Task: estimate the r²SCAN+rVV10 result for Ta13TlW6 in P4/nmm, No. 129.
Answer: volume of the conventional unit cell (Z = 2) 704.0 Å³

Task: estimate the hybrid DFT (HSE06) result for zinc-blende AlP in F-43m.
Answer: cell volume V (8 atoms) 164.5 Å³

Task: estimate the r²SCAN+rVV10 result for rhenium triiodide in P2_1/m, No. 11.
Answer: unit cell volume 879.4 Å³ and number of atoms in the cell 24

Task: estimate the r²SCAN+rVV10 result for Rb4YAc3S8 in R-3m.
Answer: unit cell volume (hexagonal axes, Z = 3) 1495 Å³

Q: What does PET-MAD-S 1.6 (machine-learned potential) give for IrBiS in Pmn21?
A: The conventional cell volume (Z = 2) is 123.7 Å³.

Q: What does DFT (r2SCAN) give for La2ZrN2S2 in P-6m2?
A: The volume of the unit cell (7 atoms) is 144.2 Å³ and the volume per atom is 20.60 Å³.

Q: What does DFT (PBEsol) give for iron platinum in R-3m, No. 166?
A: The cell volume V (hexagonal axes) is 81.67 Å³, the number of atoms in the cell is 6 and the volume per atom is 13.61 Å³.

Q: What does DFT (r2SCAN) give for Al2O6ScY in Imm2, No. 44?
A: The unit-cell volume (20 atoms) is 196.1 Å³ and the volume per atom is 9.806 Å³.

Task: estimate the SevenNet-l3i5 (machine-learned potential) result for HfO7Y2Zr in Imma, No. 74.
Answer: unit cell volume (44 atoms) 589.8 Å³ and volume per atom 13.40 Å³

Q: What does PET-OMat-S (machine-learned potential) give for CoO5Zn4 in P3m1, No. 156?
A: The cell volume is 247.8 Å³ and the number of formula units Z is 2.

Q: What does PET-OMAD-S (machine-learned potential) give for Ti2TaMo3 in Cmm2?
A: The unit cell volume is 189.8 Å³, the number of atoms in the cell is 12 and the volume per atom is 15.82 Å³.

Q: What does DFT (PBEsol) give for AlGaN2 in P3m1, No. 156?
A: The unit-cell volume is 43.72 Å³, the number of formula units Z is 1 and the volume per atom is 10.93 Å³.

Q: What does DFT (LDA) give for IrPt2Sn in P4/mmm, No. 123?
A: The unit cell volume (4 atoms) is 62.27 Å³.

Task: estimate the DFT (r2SCAN) result for Ti2GaC MAX phase in P63/mmc.
Answer: cell volume V 109.1 Å³ and number of atoms in the cell 8

Q: What does DFT (PBE) give for GeSe8Si2Sn in Imm2, No. 44?
A: The unit cell volume is 603.2 Å³ and the number of formula units Z is 2.

Q: What does DFT (LDA) give for AgMgRuZr in P4mm, No. 99?
A: The cell volume V is 67.64 Å³, the number of formula units Z is 1 and the volume per atom is 16.91 Å³.

Task: estimate the DFT (r2SCAN) result for BaPPt3 in P4/nmm, No. 129.
Answer: unit cell volume (10 atoms) 194.8 Å³

Q: What does PET-OMAD-S (machine-learned potential) give for Ag2BaNbSb4 in P4mm, No. 99?
A: The volume of the unit cell is 197.8 Å³ and the number of atoms in the cell is 8.

Task: estimate the DFT (PBEsol) result for Cu5Mn4Ni in P3m1, No. 156 (remark: not the ground state; doubtful).
Answer: cell volume (Z = 1) 109.4 Å³ and volume per atom 10.94 Å³

Task: estimate the r²SCAN+rVV10 result for LiAg2VO4 in Pc.
Answer: volume of the conventional unit cell 207.0 Å³, number of atoms in the cell 16 and volume per atom 12.94 Å³

Task: estimate the PET-OMat-S (machine-learned potential) result for MoSi8VW2 in P4/mmm, No. 123.
Answer: volume of the conventional unit cell (Z = 1) 161.4 Å³

Task: estimate the PET-OMat-S (machine-learned potential) result for NiP6Sr in C2/m, No. 12.
Answer: conventional cell volume 326.5 Å³ and number of atoms in the cell 16

Q: What does r²SCAN+rVV10 give for NiP2S6Zn in C2, No. 5?
A: The unit cell volume is 383.2 Å³ and the number of atoms in the cell is 20.

Q: What does r²SCAN+rVV10 give for AgSbSe in C2/m?
A: The conventional cell volume (Z = 4) is 301.3 Å³ and the volume per atom is 25.11 Å³.